Simulation summary

Stillinger-Weber (force field) run on Hg2STe [No. 160] finished: unit cell volume (hexagonal axes) = 348.2 Å³, number of atoms in the cell = 12
optB88-vdW run on Sn2Pb4P2O13 [No. 44] finished: conventional cell volume = 549.5 Å³, number of atoms in the cell = 42
vdW-DF-cx run on TaKO3 [No. 221] finished: cell volume (Z = 1) = 63.70 Å³, volume per atom = 12.74 Å³
DFT (r2SCAN) run on Ni5O7H4 [No. 5] finished: unit cell volume = 262.7 Å³, number of atoms in the cell = 32
r2SCAN+U run on MoAu4O5 [No. 82] finished: unit cell volume (Z = 2) = 376.2 Å³
r2SCAN+U run on MoSi2O5(AsO4) [P21/c] finished: unit-cell volume (52 atoms) = 676.0 Å³
optB86b-vdW run on NiPdGeSi [No. 25] finished: unit cell volume (4 atoms) = 55.57 Å³, volume per atom = 13.89 Å³
DFT (r2SCAN) run on Nb2Hf5N7 [No. 12] finished: unit cell volume (28 atoms) = 319.5 Å³
hybrid DFT (HSE06) run on Cu4Cd4As3P [No. 107] finished: volume of the unit cell (24 atoms) = 423.7 Å³, volume per atom = 17.65 Å³
r2SCAN+rVV10 run on AlRh2Ti [No. 123] finished: unit cell volume = 56.22 Å³, number of formula units Z = 1
rVV10 run on α-Ti [No. 194] finished: cell volume = 34.80 Å³, number of atoms in the cell = 2, volume per atom = 17.40 Å³
vdW-DF2 run on CdEuGeS4 [No. 40] finished: volume of the unit cell = 734.7 Å³, number of formula units Z = 4, volume per atom = 26.24 Å³
SevenNet-l3i5 (machine-learned potential) run on NbTiSr2O6 [No. 87] finished: cell volume = 258.1 Å³, number of atoms in the cell = 20
hybrid DFT (HSE06) run on InAuGeS4 [No. 82] finished: conventional cell volume (14 atoms) = 341.1 Å³
PET-OMAD-S+D3(BJ) (machine-learned potential) run on LiNa2PSe4 [No. 82] finished: cell volume = 359.3 Å³, number of formula units Z = 2, volume per atom = 22.45 Å³
r2SCAN+U run on oxyvanite (V3O5) finished: unit cell volume (Z = 4) = 328.0 Å³
DFT (PBE) run on Ga3P2N [No. 9] finished: unit-cell volume = 415.5 Å³, number of formula units Z = 4
DFT (r2SCAN) run on double perovskite AgKCs2F6 finished: unit cell volume (40 atoms) = 781.6 Å³, volume per atom = 19.54 Å³
PET-MAD-S 1.6 (machine-learned potential) run on TaBiBa2O6 [No. 148] finished: unit cell volume (hexagonal axes, Z = 3) = 472.5 Å³
DFT (r2SCAN) run on Nb6W [C2/m] finished: cell volume (Z = 2) = 246.8 Å³, volume per atom = 17.63 Å³
DFT (r2SCAN) run on Cu5ZnO6 [Amm2] finished: cell volume = 255.1 Å³, number of formula units Z = 2
DFT (PBEsol) run on K3LuBrCl5 [P1] finished: unit cell volume (Z = 1) = 319.0 Å³
PBE+D3(BJ) run on AlBAs2 [P-6m2] finished: unit cell volume (4 atoms) = 100.5 Å³
DFT (PBE) run on WZrSi [No. 139] finished: unit-cell volume (12 atoms) = 209.0 Å³, volume per atom = 17.42 Å³